DFT results

Calculations on W3Fe3C [Fd-3m] with DFT-r2SCAN yield a unit cell volume of 1396 Å³ and a number of formula units Z of 16.